Computed values

TiV4MoO9(01-12) slab (space group P-3) by RPBE => DFT (RPBE) adsorption energy for H* 0.03 eV